Calculated properties

Crystal, Space group, Method, Result
RbNiPaTe3, "P2_1/m, No. 11", r²SCAN+rVV10, energy above hull 52 meV/atom; cohesive energy 4.25 eV/atom; states at Fermi level 0.33 per eV per atom; unenhanced Sommerfeld coefficient 4.68 mJ/(mol K²); density 6.38 g/cm³; formation energy with spin-orbit coupling -0.908 eV/atom
ScAgGe, "Pnma, No. 62", r2SCAN, energy above hull 8 meV/atom; cohesive energy 4.19 eV/atom; states at Fermi level 0.11 per eV per atom; unenhanced Sommerfeld coefficient 0.78 mJ/(mol K²); density 6.78 g/cm³
NiPd2Ga8, "C2/m, No. 12", r2SCAN, energy above hull 78 meV/atom; cohesive energy 3.51 eV/atom; states at Fermi level 0.26 per eV per atom; unenhanced Sommerfeld coefficient 6.8 mJ/(mol K²); density 7.86 g/cm³
CaY2Pd2, "P4/mbm, No. 127", r2SCAN, energy above hull 47 meV/atom; cohesive energy 4.39 eV/atom; states at Fermi level 0.88 per eV per atom; unenhanced Sommerfeld coefficient 10.35 mJ/(mol K²); density 5.87 g/cm³